Task: estimate the MS-PBEl result for In3Sb2As [I4/mmm, no. 139] (uniaxially strained by +0.8% along [110]).
Answer: density of states within about 0.2 eV of the Fermi level 0.563 states/eV per atom

Task: estimate the r2SCAN+SOC result for UV2 [Fd-3m, no. 227].
Answer: density of states within about 0.2 eV of the Fermi level 1.778 states/eV per atom

Task: estimate the HSE06 result for V6N [P-31m, no. 162].
Answer: density of states within about 0.2 eV of the Fermi level 0.926 states/eV per atom

Q: What does HSE06 give for a (0001) slab of TiGe2 [P6_222, no. 180] (11.3 Å thin film)?
A: The density of states within about 0.2 eV of the Fermi level is 0.418 states/eV per atom.

Q: What does MS1 give for CaF2-type PtAl2 (uniaxially strained by -2.4% along [111])?
A: The density of states within about 0.2 eV of the Fermi level is 0.383 states/eV per atom, the mean Fermi velocity is 10.10 10⁵ m/s, the energy relative to the unstrained cell is 4.245 meV/atom and the uniaxial stress, positive in tension is -3.248 GPa.

Task: estimate the PBEsol result for MoPt2Ni [P4/mmm, no. 123].
Answer: density of states within about 0.2 eV of the Fermi level 1.298 states/eV per atom, mean Fermi velocity 2.745 10⁵ m/s, spin polarisation near the Fermi level 10.62 %, shear modulus (Hill average) 102.9 GPa, Young's modulus (Hill average) 273.6 GPa and elastic constant C11 366.1 GPa

Q: What does PBEsol give for La2Ir3GaSi4 [P-4m2, no. 115]?
A: The density of states within about 0.2 eV of the Fermi level is 0.642 states/eV per atom.

Task: estimate the rVV10 result for Cu2MoBr6 [R-3, no. 148] ((0001) in-plane biaxial strain of +2.4%).
Answer: density of states within about 0.2 eV of the Fermi level 0.564 states/eV per atom, spin polarisation near the Fermi level 97.73 %, largest spin moment on one atom 1.803 μB, energy relative to the unstrained cell 5.466 meV/atom and mean in-plane stress, positive in tension 1.274 GPa

Task: estimate the r2SCAN result for Ba2Zn2Ge [C2/c, no. 15] (cell parameters taken from Ba2Zn2Sn) (remark: doubtful).
Answer: density of states within about 0.2 eV of the Fermi level 0.620 states/eV per atom

Task: estimate the PBEsol result for a (001) slab of Co4Ni [Immm, no. 71] (12.2 Å thin film).
Answer: density of states within about 0.2 eV of the Fermi level 1.179 states/eV per atom, spin polarisation near the Fermi level -75.22 % and largest spin moment on one atom 1.860 μB

Task: estimate the rSCAN result for Y2RuAgC [P4/mmm, no. 123].
Answer: density of states within about 0.2 eV of the Fermi level 0.442 states/eV per atom

Q: What does HSE03+SOC give for a (100) slab of Pd2AuGa2 [P4/mbm, no. 127] (7.1 Å thin film) (remark: doubtful)?
A: The density of states within about 0.2 eV of the Fermi level is 0.410 states/eV per atom.

Q: What does PBEsol give for a (100) slab of InSn3 [I4/mmm, no. 139] (4.7 Å thin film) (remark: doubtful)?
A: The density of states within about 0.2 eV of the Fermi level is 0.449 states/eV per atom.

Q: What does r2SCAN give for La4Pb2O [I4/mmm, no. 139] (uniaxially strained by -1.2% along [100])?
A: The density of states within about 0.2 eV of the Fermi level is 1.136 states/eV per atom, the energy relative to the unstrained cell is 0.918 meV/atom and the uniaxial stress, positive in tension is -0.998 GPa.

Task: estimate the HSE06 result for SrPd2Al [P6_3/mmc, no. 194].
Answer: density of states within about 0.2 eV of the Fermi level 0.358 states/eV per atom

Task: estimate the PBEsol result for HfV3C2N2 [Pmmm, no. 47].
Answer: density of states within about 0.2 eV of the Fermi level 0.587 states/eV per atom, shear modulus (Hill average) 180.1 GPa, Young's modulus (Hill average) 445.9 GPa, Poisson's ratio (Hill average) 0.238, longitudinal speed of sound in a polycrystal 7.924 km/s and transverse speed of sound in a polycrystal 4.646 km/s

Task: estimate the r2SCAN+rVV10 result for the (110) surface of RhNiCuZn [F-43m] (4.1 Å film).
Answer: density of states within about 0.2 eV of the Fermi level 0.797 states/eV per atom, spin polarisation near the Fermi level -53.03 % and largest spin moment on one atom 0.716 μB

Task: estimate the PBEsol result for BeAu2 [I4/mmm, no. 139].
Answer: density of states within about 0.2 eV of the Fermi level 0.248 states/eV per atom, mean Fermi velocity 11.31 10⁵ m/s, Drude plasma energy (mean over directions) 8.563 eV, Drude plasma energy (in the basal plane) 8.481 eV, Drude plasma energy (along c) 8.726 eV and resistivity times mean free path, ρλ (mean over directions) 8.539 10⁻¹⁶ Ω m²

Q: What does OFR2 give for PtNiSi4 [R-3m, no. 166]?
A: The density of states within about 0.2 eV of the Fermi level is 0.319 states/eV per atom.

Task: estimate the LAK result for AgCuAl2 [P6_3mc, no. 186] (cell parameters taken from IrCuAl2).
Answer: density of states within about 0.2 eV of the Fermi level 0.182 states/eV per atom

Task: estimate the HSE06 result for NbCo2Fe [P4/mmm, no. 123] (remark: not the ground state).
Answer: density of states within about 0.2 eV of the Fermi level 0.376 states/eV per atom, spin polarisation near the Fermi level -2.68 % and largest spin moment on one atom 3.208 μB

Q: What does HISS give for Ca2MgPt4Ge3 [P-4m2]?
A: The density of states within about 0.2 eV of the Fermi level is 0.438 states/eV per atom.

Q: What does HSE06 give for AgCuZnAl [P4mm, no. 99]?
A: The density of states within about 0.2 eV of the Fermi level is 0.167 states/eV per atom and the mean Fermi velocity is 12.64 10⁵ m/s.

Task: estimate the PBEsol result for Pd2Sn3 [P-3m1] (on the lattice of Pd2Ga3).
Answer: density of states within about 0.2 eV of the Fermi level 0.372 states/eV per atom